Simulation summary

Zr2Ag2Tl in I4/mmm; r2SCAN; width of the spectral range with hyperbolic behavior: 0.00 eV; chroma √(a*² + b*²): 4; L* value: 76; a*: -4; CIELAB yellow-blue coordinate b*: 0.00; plasma energy (minimum over polarisation directions): 4.25 eV
BeTe in P63mc, #186; HSE06; computed smallest valence-to-conduction band separation at the same k-point: 3.69 eV [experiment: BeTe (zinc blende, F-43m): smallest direct gap = 4.1 eV (300 K, optical reflection)]